DFT results

- Li₂VBiO₆ (R3, #146): PET-MAD-S 1.6 (machine-learned potential) unit cell volume (hexagonal axes, 30 atoms) 328.1 Å³
- Y₃CoRuAu₄Si₆ (I4̄m2, #119): r2SCAN meta-GGA unit cell volume 519.3 Å³, number of atoms in the cell 30
- RuCd₈Ge₇P₁₆ (I4̄, #82): r2SCANh unit-cell volume (64 atoms) 1421 Å³, volume per atom 22.20 Å³
- Pd₁₃Ge₂ (C2/m, #12): r2SCAN meta-GGA volume of the unit cell 447.0 Å³, number of formula units Z 2
- Rb₂Sb₂Te₅ (P1̄, #2): r2SCAN+rVV10 volume of the unit cell 358.6 Å³, number of formula units Z 1
- Tl2Pt3S4 (Fddd): r2SCAN meta-GGA unit-cell volume (Z = 8) 1668 Å³, volume per atom 23.16 Å³
- PbMg₂ZnTe₄ (Pmm2, #25): PET-OMat-S (machine-learned potential) unit cell volume (Z = 1) 289.5 Å³
- TaGeSb (P4/nmm, #129): GGA-PBEsol cell volume 112.2 Å³, number of formula units Z 2
- ZrSn₃S₈ (Pm, #6): rev-vdW-DF2 unit cell volume 276.9 Å³, number of atoms in the cell 12, volume per atom 23.07 Å³
- CsKAl₂Cl₈ (R3̄, #148): r2SCAN+rVV10 unit-cell volume (hexagonal axes) 1073 Å³, number of formula units Z 3, volume per atom 29.80 Å³
- GaAlBN₃ (Cm, #8): rev-vdW-DF2 volume of the conventional unit cell (Z = 4) 226.6 Å³
- C49-TiSi₂: PET-MAD-S 1.6 (machine-learned potential) unit-cell volume 169.5 Å³, number of formula units Z 4
- ordered PbS₀.₅Te₀.₅ (R3̄m, #166): GGA-PBEsol unit cell volume (hexagonal axes, 12 atoms) 351.8 Å³
- stishovite (SiO2) (P42/mnm): MACE-MPA-0 (machine-learned potential) cell volume V (6 atoms) 48.73 Å³
- ordered Hf₀.₂₅Zr₀.₇₅S₂ (Amm2, #38): SevenNet-0 (machine-learned potential) conventional cell volume 496.8 Å³, number of atoms in the cell 24
- Sr₄PSbICl (P1, #1): r2SCAN meta-GGA unit cell volume (24 atoms) 862.6 Å³
- Ti6O11 (C2/m): r2SCAN meta-GGA cell volume (68 atoms) 879.9 Å³
- Ga₃PAs₂ (Cc, #9): GGA-PBEsol cell volume 522.3 Å³, number of formula units Z 4, volume per atom 21.76 Å³
- ThScAl (I4/mmm, #139): r2SCAN meta-GGA unit cell volume 312.2 Å³, number of formula units Z 4
- MgCu₅ (P6̄2m, #189): SevenNet-l3i5 (machine-learned potential) unit cell volume 76.64 Å³, number of atoms in the cell 6, volume per atom 12.77 Å³
- ordered Na₀.₅K₀.₅Cl (R3̄m, #166): WC unit-cell volume (hexagonal axes) 313.7 Å³, number of atoms in the cell 12
- NaSmP₂S₆ (P2₁/c, #14): revTPSS unit cell volume (Z = 4) 890.8 Å³, volume per atom 22.27 Å³
- AgFePt₂O₆ (C2/m, #12): r2SCAN+U cell volume V (20 atoms) 289.6 Å³
- Cu2Sc2O5 (Pna21): r2SCAN+U unit cell volume (36 atoms) 403.9 Å³
- Li₂HfWSe₆ (R3, #146): GGA-PBE volume of the unit cell (hexagonal axes, 30 atoms) 675.1 Å³, volume per atom 22.50 Å³
- FeGa₃ (P4₂/mnm, #136): r2SCAN meta-GGA unit cell volume 248.5 Å³, number of atoms in the cell 16
- Lu2CCl2 (R-3m): HSE06+D3(BJ) cell volume (hexagonal axes, Z = 3) 295.0 Å³, volume per atom 19.67 Å³
- SrB4S7 (Pmn21): r2SCAN meta-GGA volume of the conventional unit cell 387.8 Å³, number of atoms in the cell 24, volume per atom 16.16 Å³
- Rb₂Pb₂Ge₂O₉ (Cmcm, #63): r2SCAN meta-GGA volume of the conventional unit cell (Z = 4) 972.6 Å³, volume per atom 16.21 Å³
- Hg₃Zn₃SSe₅ (P3m1, #156): r2SCAN meta-GGA unit cell volume 306.4 Å³, number of atoms in the cell 12, volume per atom 25.53 Å³
- LaY₂Cu₆ (P6/mmm, #191): r2SCAN meta-GGA unit cell volume 170.5 Å³, number of atoms in the cell 9
- SrWN₃ (P1, #1): r2SCAN meta-GGA volume of the unit cell 143.6 Å³, number of formula units Z 2, volume per atom 14.36 Å³